Simulation summary

When Al5 Sc2 Zn1 in Pbam is calculated with r2SCAN, the energy above hull is 0.0 meV/atom, the cohesive energy is 3.91 eV/atom, the states at Fermi level is 0.30 per eV per atom, the unenhanced Sommerfeld coefficient is 5.60 mJ/(mol K²) and the density is 3.56 g/cm³.
When LuGe2 in Cmcm is calculated with r2SCAN, the energy above hull is 8 meV/atom, the cohesive energy is 4.62 eV/atom, the states at Fermi level is 0.37 per eV per atom, the unenhanced Sommerfeld coefficient is 2.64 mJ/(mol K²) and the density is 8.88 g/cm³.
When Sr6YSc(BO3)6 in R-3 is calculated with r2SCAN, the vibrational entropy (50 K) is 42 J/(mol K), the vibrational entropy (100 K) is 166 J/(mol K), the vibrational entropy (200 K) is 410 J/(mol K), the vibrational entropy (298 K) is 608 J/(mol K), the vibrational entropy (600 K) is 1043 J/(mol K) and the vibrational entropy (1000 K) is 1414 J/(mol K).
When Co1 Ga1 Pt6 in P4/mmm is calculated with r2SCAN, the energy above hull is 23 meV/atom, the cohesive energy is 5.49 eV/atom, the states at Fermi level is 0.76 per eV per atom, the unenhanced Sommerfeld coefficient is 14.32 mJ/(mol K²), the density is 18.3 g/cm³ and the formation energy with spin-orbit coupling is -0.259 eV/atom.
We ran PBEsol+DMFT on Ta2CoSi2 in Immm and found that its electronic heat capacity coefficient γ is 7.740 mJ/(mol K²).
We ran r2SCAN on La1 Mg5 P4 in P3̄m1 and found that its energy above hull is 20 meV/atom, its cohesive energy is 3.57 eV/atom, its states at Fermi level is 0.15 per eV per atom, its unenhanced Sommerfeld coefficient is 3.5 mJ/(mol K²) and its density is 3.06 g/cm³.
When O2 V1 (alpha, monoclinic, P21/c) is measured, the standard entropy is 51.5 J/(mol K) (298 K). When O2 V1 in C2/m is calculated with r2SCAN+U, the vibrational entropy (50 K) is 1.2 J/(mol K), the vibrational entropy (100 K) is 7.8 J/(mol K), the vibrational entropy (200 K) is 27.3 J/(mol K), the vibrational entropy (298 K) is 46.2 J/(mol K), the vibrational entropy (600 K) is 89.4 J/(mol K) and the vibrational entropy (1000 K) is 125.4 J/(mol K).
We ran r2SCAN on Ga1 In12 Sr2 in P4/nbm and found that its energy above hull is 10 meV/atom, its cohesive energy is 2.62 eV/atom, its states at Fermi level is 0.24 per eV per atom, its unenhanced Sommerfeld coefficient is 8.5 mJ/(mol K²) and its density is 6.41 g/cm³.